compound	symmetry	functional	result
Ca3Mn3N5	P-1	r2SCAN meta-GGA	cell volume V 293.9 Å³; number of atoms in the cell 22
tetragonal Cd4SSe3	P4/mmm	rev-vdW-DF2	unit cell volume 178.2 Å³; number of formula units Z 1; volume per atom 22.28 Å³
rhombohedral Zn3CdS3Se	R3m	DFT (PBEsol)	volume of the unit cell (hexagonal axes) 511.4 Å³; number of atoms in the cell 24; volume per atom 21.31 Å³
TaMoCo5Ni	P4/mmm	DFT (PBEsol)	unit-cell volume 90.93 Å³; number of formula units Z 1
orthorhombic NiPtPdMn	Pmmm	TPSS	cell volume (4 atoms) 54.23 Å³
wolframite-type scandium tantalate	-	SevenNet-0 (machine-learned potential)	volume of the unit cell 144.0 Å³; number of formula units Z 2; volume per atom 12.00 Å³
Cs2TlAs	P21/m	DFT (PBEsol)	volume of the unit cell 317.1 Å³; number of formula units Z 2
hexagonal CuTbSi	P63/mmc	r2SCAN meta-GGA	conventional cell volume (6 atoms) 112.0 Å³